C22H22Ag2N8O6S2 (space group P-1) | r2SCAN+rVV10 | electron effective mass along a 3.6 mₑ
Tl2Cu2TiTe4 (space group C222) | r2SCAN+rVV10 | electron effective mass me* along the b direction 0.43 mₑ | electron effective mass along a 0.50 mₑ | electron effective mass along c 1.4 mₑ